First-principles data

r²SCAN+rVV10 run on FrYbCuS3 (Cmcm) finished: DOS at EF with SOC = 0.62 per eV per atom
r²SCAN run on LaPdAuZn (R3m) finished: DOS at EF with SOC = 0.46 per eV per atom
r²SCAN run on Ti10Ni9Sb10 (P1) finished: DOS at EF with SOC = 0.66 per eV per atom
r²SCAN run on YAuGa3 (I-4m2) finished: DOS at EF with SOC = 0.18 per eV per atom
r²SCAN run on Ta4GaC3 (P63/mmc) finished: DOS at EF with SOC = 0.30 per eV per atom
r²SCAN run on Ba2Zn5Sn3 (Ibam) finished: DOS at EF with SOC = 0.33 per eV per atom
r²SCAN run on TiNiPdAu (I-4m2) finished: DOS at EF with SOC = 0.38 per eV per atom
r²SCAN run on Hf4AuGaN2 (P-6m2) finished: DOS at EF with SOC = 0.32 per eV per atom
r²SCAN run on Ta2VRh5 (Pbam) finished: DOS at EF with SOC = 0.47 per eV per atom, SOC-corrected cohesive energy = 6.32 eV/atom
r²SCAN+rVV10 run on In3Sn3Se8 (R-3m) finished: DOS at EF with SOC = 0.48 per eV per atom
r²SCAN run on Ti3Ir2Zn2 (Cmmm) finished: DOS at EF with SOC = 0.69 per eV per atom, SOC-corrected cohesive energy = 4.81 eV/atom
r²SCAN run on LaSbP2 (Cm) finished: DOS at EF with SOC = 0.011 per eV per atom